Simulation summary

formula, symmetry, case, method, remark, result
SnRhNiMn, "F-43m, #216", -, DFT (r2SCAN), -, density 9.49 g/cm3; decomposition energy ΔEd (compound minus competing phases) 54 meV atom⁻¹; cohesive energy of the solid 4.49 eV per atom; density of states at the Fermi energy 0.84 per eV per atom
Ti2Zr2C3, "C2/m, #12", -, DFT (r2SCAN), -, density 5.56 g/cm3; decomposition energy ΔEd (compound minus competing phases) 15 meV atom⁻¹; cohesive energy of the solid 7.15 eV per atom; density of states at the Fermi energy 0.38 per eV per atom
Nb2Si2SbTe, "P4mm, #99", -, DFT (r2SCAN), -, density 7.25 g/cm3; decomposition energy ΔEd (compound minus competing phases) 120 meV atom⁻¹; cohesive energy of the solid 4.91 eV per atom; density of states at the Fermi energy 0.35 per eV per atom
CoTmGe, "Pnma, #62", -, DFT (r2SCAN), -, density 9.79 g/cm3; decomposition energy ΔEd (compound minus competing phases) -5 meV atom⁻¹; density of states at the Fermi energy 0.38 per eV per atom
Ba2O, R-3m, no spin, hybrid DFT (HSE06), -, density 4.85 g/cm3
Sn4Cu3PdLa2, "P-4m2, #115", -, DFT (r2SCAN), -, density 7.99 g/cm3
non-crystalline Fe56Co20B16Si8, -, -, DFT (r2SCAN), a learned potential made the glass, density 7.33 g/cm3
Co4Ag3Al, Cm, -, DFT-PBEsol, -, density 9.248 g/cm3; mean nearest-neighbor separation 2.485 Å; a 8.985 Å; cell length b 2.748 Å; c lattice constant 8.919 Å; cell angle beta (conventional cell) 107.0 °